Simulation summary

1. Sr2EuI6 (space group C2/m): r²SCAN+rVV10 shifted to the HSE06 gap principal refractive index at 589 nm (axis inclined 38° to c) 1.83, refractive index at 589 nm for light polarized at 45° to a 1.85, refractive index along the b axis at 589 nm 1.86
2. CoNi3Cu2 (space group Pmn21): PBEsol+DMFT largest paramagnetic-state d-shell local moment at long times 1.164 μB, largest instantaneous d-shell magnetic moment 1.685 μB, quasi-particle mass in units of the bare band mass 2.630
3. KN3 (space group R-3m): GW (G0W0@r²SCAN) computed band gap 7.25 eV
4. SmMn2Si2 (space group I4/mmm), (101) surface, ending in half a plane of Sm over Mn: DFT-r2SCAN electron work function 3.17 eV
5. corundum (aluminum(III) oxide), (Si_Al + Va_Al) complex: PBE0 (remark: Si_Al–v_Al(+2) can rearrange into a lower defect; the host may rearrange around Si_Al–v_Al(+2); Si_Al–v_Al can rearrange into a lower defect) transition level ε(+/2+) measured from the VBM 0.86 eV
6. tetradymite-type Hf2PTe2: r²SCAN+rVV10 interband contribution to ε2 at 3 eV 10, interband contribution to ε2 at 5 eV 8.2
7. monolayer SnS stacked on monolayer PtTeS: r²SCAN+rVV10 with HSE06 band edges (remark: unreliable, as it has next to no gap; this method failed a lab check: barrier for holes) valence-band offset (PtTeS minus SnS) -0.686 eV
8. (010) Hg2PoTe surface (space group Cmmm): r²SCAN+rVV10 electron work function 4.93 eV
9. EuPtCd (space group Pnma): DFT-r2SCAN electronic density of states at the Fermi level N(EF) 0.58 per eV per atom
10. Pb2TcF8 (space group C2/m): DFT-r2SCAN me* along b 7.6 m₀
11. Pr2Cu2Cd (space group C2/m): DFT-r2SCAN unscreened free-carrier plasma energy ħω_p 3.69 eV, lowest of the three principal unscreened plasma energies 3.24 eV, first (lowest) plasmon energy 12.00 eV, localised surface plasmon Q factor (−ε1/ε2) for 633 nm light 0.58, αs (opaque sample) 37 %, visible light transmission (VLT) through a 10 nm film 37 %
12. sulvanite copper niobium selenide (space group P-43m): DFT-r2SCAN D_calc 5.48 g/cm³, energy above the convex hull of competing phases -94 meV atom⁻¹, cohesive energy per atom 4.14 eV per atom